Computed values

r²SCAN run on Al4CoFe3 in P4/mmm, no. 123 finished: colour CIELAB (L*) = 77, colour CIELAB (a*) = 1, colour CIELAB (b*) = 5, colour CIELAB (C*) = 5
r²SCAN run on BaAg2SnSSe3 in Cm finished: mean distance from the Sn site to its 4 nearest neighbours = 2.502 Å
r2SCAN+SOC run on CuY5Te4 in I4/m, no. 87, (110) surface plane, 6.7 Å thick film (remark: doubtful: the average over energy may be far from the value at the Fermi level itself, and can even change the other way) finished: density of states within about 0.2 eV of the Fermi level = 0.585 states/eV per atom
r²SCAN run on SnNi4Y in F-43m, no. 216 finished: states at Fermi level with spin-orbit coupling = 0.82 per eV per atom